Compound	Case	Theory	Remark	Result
F as an interstitial at the interface of CoSi2(001) on Si0.5Ge0.5(001)	1.62×10¹⁴ per cm²	HSE06 hybrid DFT	another sort of site lies lower; the contact is strongly strained; a lone dopant may differ; an idealized interface; the same calculation in r2SCAN failed its lab check	relative energy of an interstitial in the bulk of Si$_{0.5}$Ge$_{0.5}$ (main interface site as zero) 1.35 eV; E(Ge site, 1st atomic layer of Si$_{0.5}$Ge$_{0.5}$) − E(main interface site) -0.09 eV; energy at an interstitial site in the interface with respect to the main interfacial site 0.00 eV; relative energy of an interstitial in the bulk of CoSi$_2$ (main interface site as zero) 1.99 eV
H as an interstitial at the interface of SiO2 on Si(001), rough model	1.69×10¹⁴ per cm²	r2SCAN meta-GGA	another sort of site lies lower; energies inside the oxide are probably several eV too high; an idealized interface; this method failed its lab check	energy of the interstitial configuration in the interior of silicon, measured from the primary interface site 0.71 eV; energy at an interstitial site in the interface with respect to the main interfacial site 0.00 eV; interface O-site substitution energy relative to the main interface site -0.13 eV; relative energy of an interstitial in the bulk of SiO$_2$ (main interface site as zero) 1.30 eV; energy for O-site substitution in the SiO$_2$ interior with respect to the main interfacial site 1.13 eV
TiN(111)/4H-SiC(0001) contact with interfacial Pt_Ti substitution	3.05×10¹⁴ cm⁻²	HSE06 hybrid DFT	the contact is strongly strained; a lone dopant may differ; an idealized interface; the same calculation in r2SCAN failed its lab check on Si and Ge	energy for Ti-site substitution in the second TiN atomic layer with respect to the main interfacial site 0.00 eV; energy for Ti-site substitution in the TiN interior with respect to the main interfacial site -0.17 eV
Si→Ga substitution at the Y$_3$Si$_5$(0001)/Si(111) junction interface	1.3×10¹⁴ cm⁻²	r2SCAN meta-GGA	a nearly equal site gives another shift; an idealized interface; this method failed its lab check	total energy with the impurity replacing Si in the interior of Si minus that with it at the main interface site 0.82 eV; energy change on moving the solute from the main interface site to a substitutional site in the 6th Si atomic layer 0.65 eV; energy for Si-site substitution in the third atomic layer of Si with respect to the main interfacial site 0.36 eV; energy difference ΔE (substitutional site in the 2nd Si atomic plane minus main interfacial site) 0.00 eV; energy of the substitutional solute in the first atomic layer on the Si side, relative to the primary interface site 0.17 eV; energy at an interstitial site in the interface with respect to the main interfacial site 0.30 eV